Computed values

* monoclinic AgAsCO (P21/m, monoclinic): DFT (LDA) lowest zone-centre optic mode frequency (negative when imaginary) -25.60 cm⁻¹
* tetragonal AlIn2Sb3 (I-4m2, tetragonal), migration of the Sb interstitial, path: the easiest: HSE06 on a learned potential's paths activation barrier for hopping 0.33 eV
* tetragonal AgAlSe4Sn (I-4, tetragonal): r²SCAN+SOC hole-band spin splitting 0.00 meV, valence-band spin-splitting constant 0.11 eV Å, SOC-induced conduction-band spin splitting 0.00 meV
* trigonal GeMgO6Sc2 (P-3m1, trigonal), +0.8% biaxial strain in the (0001) plane: SevenNet-l3i5 (machine-learned potential) (remark: without LO-TO splitting) maximum zone-center phonon frequency (no LO-TO splitting) 753 cm⁻¹